DFT results

With GAM, we obtain for Zr₂MnIr₂CuAl₂ in Fmm2 a unit cell volume (64 atoms) of 981.7 Å³ and a volume per atom of 15.34 Å³.
With DFT (PBEsol), we obtain for HfNb4C5 in R-3m a unit cell volume (hexagonal axes) of 337.0 Å³, a number of atoms in the cell of 30 and a volume per atom of 11.23 Å³.
With DFT (PBEsol), we obtain for TaMn6Al3As3 in P-6m2 a unit cell volume of 175.5 Å³ and a number of atoms in the cell of 13.
Calculations on AlSbO4 in Cmmm with hybrid DFT (HSE06) yield a unit cell volume of 121.8 Å³ and a number of formula units Z of 2.